Calculated properties

| compound | symmetry | system | functional | remark | result | expt. |
|---|---|---|---|---|---|---|
| Fe2AlGe | Pm-3m | - | r²SCAN | - | unscreened plasma energy of free electrons 3.04 eV; lowest plasmon 20.47 eV; sunlight absorbed by an opaque piece 48 %; daylight through a 10 nm film 28 %; mean interband ε2 from 800 to 2500 nm 29 | - |
| K2CuF4 | Cmce | - | r²SCAN | - | bulk modulus 43 GPa | K2CuF4 (tetragonal): bulk modulus = 37.63 GPa (298 K, adiabatic, Hill average of measured single-crystal constants, Brillouin scattering) |
| YScIr2Ga4 | Amm2 | - | r²SCAN | - | shear modulus 38.7 GPa; Young's modulus 105 GPa; Poisson ratio 0.35; density 9.47 g/cm³; hydrostatic bulk modulus 114 GPa; universal anisotropy index 2.8 | - |
| CaMgC3 | Pmn2_1 | - | AM05 | - | energy of formation 0.08 eV/atom | - |
| RbHSO4 | Pc | Rb_i | HSE | further charges may be stable | transition level above valence band (+1/0) 6.16 eV; transition level below conduction band (+1/0) 1.20 eV | - |
| TiNb2C2 | Immm | - | PET-MAD-S 1.6 (machine-learned potential) | - | energy of formation -0.77 eV/atom | - |
| LaCu2 | P6/mmm | - | r²SCAN | - | width of hyperbolic range 0.00 eV; mean interband ε2 from 800 to 2500 nm 43 | - |
| YPd5Ga2 | I4/mmm | - | r²SCAN | - | resistivity times mean free path along worst axis 37.5 ×10⁻¹⁶ Ω m² | - |